crystal & symmetry & case & functional & remark & result \\
\hline
β-gallium(III) oxide & #12 & niobium dopant on a gallium site, site 4i at 0.34 0 0.19 & r2SCAN with HSE06 band edges & further charges may be stable & transition level above valence band (+2/+1) 2.97 eV \\
Bi2(SeO3)2(SeO4) & #15 & chlorine dopant on an oxygen site, site 8f at 0.21 0.4 0.02 & DD-RSH-CAM & - & transition level above valence band (+1/0) 3.11 eV; transition level below conduction band (+1/0) 3.17 eV; transition level above valence band (0/-1) 4.12 eV; transition level below conduction band (0/-1) 2.16 eV \\